| formula | space group | functional | remark | result |
|---|---|---|---|---|
| NiPt | R$\bar{3}$m | DFT-PBEsol | - | net moment 1.01 μB/formula unit |
| CuMgVO$_{4}$ | Cmcm | r²SCAN0 | - | total spin moment per formula unit 0.00 μB |
| LiCaN | Cmcm | DFT-r2SCAN | - | net magnetic moment 0.00 μB/formula unit |
| WC-type vanadium(IV) carbide | - | DFT-PBEsol | another spin order may be lower | magnetic moment 0.57 μB per formula unit |
| LiFeC$_{2}$O$_{6}$ | R$\bar{3}$ | PBEsol+SOC | not the ground state | magnetic moment per formula unit 5.00 μB |
| BaInCrF$_{6}$ | P3m1 | r²SCAN+U | - | net moment 3.00 μB/formula unit |
| L12 MnNi3 | Pm-3m | DFT-r2SCAN | - | net magnetic moment 5.57 μB per formula unit |
| Sb$_{6}$O$_{13}$ | Cm | r²SCAN+D3 | - | magnetic moment 0.00 μB/formula unit |
| La$_{3}$Cr$_{2}$N$_{6}$ | I4/mmm | OFR2 | doubtful; other calculations of this phase find no net moment | total magnetic moment 2.17 μB/formula unit |
| ferrous selenide | P6$_{3}$/mmc | DFT (LDA) | other calculations of this phase find no net moment | net magnetic moment 1.6 μB per formula unit |
| Fe$_{5}$Ir | P4/mmm | SCAN | - | net magnetic moment 13.91 μB per formula unit |
| V$_{3}$RuNi$_{3}$Si$_{5}$ | R3m | DFT-r2SCAN | another spin order may be lower | net magnetic moment 2.13 μB/formula unit |
| NiAs-type RhBi | - | DFT-r2SCAN | - | total spin moment 0.00 μB per formula unit |
| Y$_{3}$Pd$_{2}$ | R$\bar{3}$ | DFT-r2SCAN | - | total spin moment 0.00 μB per formula unit |
| Ba2Te3 | I41md | DFT-r2SCAN | - | magnetic moment 0.00 μB per formula unit |
| MnHfF$_{6}$ | R$\bar{3}$ | rev-vdW-DF2 | other calculations of this phase find no net moment | total magnetic moment 5.00 μB/formula unit |